formula, symmetry, functional, calculated band gap [eV]
Th2C2S, C2/c, hybrid DFT (HSE06), 0.00
C5H5N3S, P-1, HSE06+D3, 3.09